Computed values

[r2SCAN+rVV10] C₁₀H₁₂N₂O₄Zn (space group P2/c, #13): elastic constant (C11) = 37.6 GPa, elastic constant (C12) = 15.0 GPa, elastic constant (C13) = 22.5 GPa, elastic constant (C22) = 27.3 GPa, elastic constant (C23) = 20.3 GPa, elastic constant (C33) = 27.1 GPa